First-principles data

Q: What does HSE06 hybrid DFT give for rhombohedral CsAg2InCl6 (R3)?
A: The calculated Eg is 3.1 eV.

Task: estimate the r2SCAN+U result for monoclinic CuMgGe2O6 (C2/c).
Answer: energy above the convex hull 19 meV atom⁻¹ and crystallographic density Dx 4.97 g cm⁻³